DFT results

BaSm2Ti4O12 (Pm) by HSE06+D3 => unit cell volume (171 atoms) 2014 Å³
ε-HfH2 by optB88-vdW => volume of the unit cell (6 atoms) 50.99 Å³
CaPd2PAs (I4mm) by DFT-PBEsol => unit cell volume 173.7 Å³, number of atoms in the cell 10
Ga3PAsSb (Cm) by MACE-MPA-0 (machine-learned potential) => cell volume V (Z = 2) 293.1 Å³
NbMo3O8 (C222) by SevenNet-l3i5 (machine-learned potential) => volume of the unit cell (24 atoms) 334.8 Å³, volume per atom 13.95 Å³
LiN3 (C2/m) by r2SCAN0 => unit cell volume (Z = 2) 84.32 Å³
CS2 (P42/mnm) by DFT (LDA) => conventional cell volume 137.2 Å³, number of formula units Z 2
Cs2CuSbBr6 (Fm-3m) by HSEsol => unit cell volume 1270 Å³, number of formula units Z 4
Rb2MgH4 (I4/mmm) by DFT-PBEsol => unit cell volume (Z = 2) 236.3 Å³, volume per atom 16.88 Å³
CsCl-type CaPd (Pm-3m) by DFT-PBE => unit-cell volume (2 atoms) 44.30 Å³, volume per atom 22.15 Å³
Sc2Rh5CuB2 (P4/mbm) by DFT-r2SCAN => unit cell volume 259.0 Å³, number of formula units Z 2
In5BN6 (R3) by MACE-MPA-0 (machine-learned potential) => unit cell volume (hexagonal axes, 36 atoms) 495.0 Å³